Computed values

Task: estimate the DFT (PBEsol) result for MgZn2S3 in Cmc21.
Answer: cell volume V (24 atoms) 487.4 Å³ and volume per atom 20.31 Å³

Q: What does DFT (r2SCAN) give for monoclinic CaMgAg4 in C2/m, no. 12?
A: The unit-cell volume (Z = 2) is 238.9 Å³.

Q: What does DFT (r2SCAN) give for orthorhombic thallium(I) orthovanadate (Tl3VO4) in Imm2, no. 44?
A: The unit cell volume is 314.7 Å³ and the number of formula units Z is 2.

Task: estimate the rVV10 result for 2H-tungsten telluride.
Answer: cell volume V 159.7 Å³, number of formula units Z 2 and volume per atom 26.62 Å³

Q: What does hybrid DFT (HSE06) give for trigonal EuInAlGe2 in P3m1, no. 156?
A: The cell volume V is 122.7 Å³ and the number of atoms in the cell is 5.

Task: estimate the DFT (PBEsol) result for Pt2Pd2Al3Zn in Fmm2.
Answer: unit cell volume (32 atoms) 451.9 Å³

Task: estimate the DFT (r2SCAN) result for α-quartz germania.
Answer: unit cell volume (Z = 3) 122.3 Å³ and volume per atom 13.59 Å³

Q: What does DFT (PBEsol) give for monoclinic TaTiW2Si4C8 in Cm, no. 8?
A: The volume of the conventional unit cell (Z = 2) is 372.5 Å³ and the volume per atom is 11.64 Å³.

Q: What does r2SCAN+U give for RbKMnFe4O9 in P-1?
A: The unit cell volume (Z = 2) is 425.0 Å³ and the volume per atom is 13.28 Å³.

Task: estimate the DFT (r2SCAN) result for triclinic Ag2CdGeS3Te in P1, no. 1.
Answer: volume of the conventional unit cell 398.9 Å³ and number of atoms in the cell 16

Q: What does r2SCAN+D3(BJ)-ATM give for tetragonal RhPt3 in P4/mmm, no. 123?
A: The volume of the unit cell is 59.26 Å³, the number of formula units Z is 1 and the volume per atom is 14.82 Å³.

Q: What does DFT (PBEsol) give for Cs4As3Cl3 in Cm?
A: The conventional cell volume (20 atoms) is 806.4 Å³ and the volume per atom is 40.32 Å³.

Task: estimate the DFT (LDA) result for ScBrI2 in C2/m.
Answer: cell volume V 524.0 Å³ and number of formula units Z 4

Q: What does DFT (PBEsol) give for MnGa2O4 in Fd-3m?
A: The volume of the conventional unit cell (Z = 8) is 600.0 Å³ and the volume per atom is 10.71 Å³.

Task: estimate the DFT (LDA) result for tetragonal tungsten(VI) oxide (WO3) in P4/nmm, no. 129.
Answer: unit-cell volume 108.8 Å³ and number of formula units Z 2

Task: estimate the DFT (PBEsol) result for orthorhombic NbTaMo4 in Cmm2, no. 35.
Answer: cell volume V 191.8 Å³ and number of formula units Z 2